CoCu2Al3 in P4/mmm | r2SCAN meta-GGA | net spin moment: 0.12 μB per atom